{"formula": "GaBPAs", "sg": "R3m, No. 160", "case": "ε_biax = -1.2% in the (0001) plane", "xc": "PBEsol", "strain energy Es [meV atom⁻¹]": 3.971, "average in-plane stress (σxx + σyy)/2 (tensile > 0) [GPa]": -2.966}